According to r2SCAN+rVV10 and r2SCAN, Mg₃Se₄Zn in P-43m has a largest shear thickness coupling k2 of 2.3 %, a largest clamped film e31f of 0.21 C/m² and a largest harvesting figure of 0.7 GPa.
At the r²SCAN level, As₂In₃P₂Sb in Amm2 shows a lowest optical phonon at the zone centre (negative if imaginary) of 28.83 cm⁻¹.